Within PET-MAD corrected by r2SCAN, by thermodynamic integration, Zr5BN4 [I4/m] is found to have an enthalpy of fusion from a DFT-corrected potential of 582 kJ/mol, a relative volume change upon melting from a DFT-corrected interatomic potential of 17.9 % and a melting temperature Tm of 3121 K. Within PET-MAD corrected by r2SCAN, by thermodynamic integration, ZrMoN [P4/nmm] is found to have an enthalpy of fusion from a DFT-corrected potential of 202.8 kJ/mol, a relative volume change upon melting from a DFT-corrected interatomic potential of 14.3 % and a melting temperature Tm of 3011 K.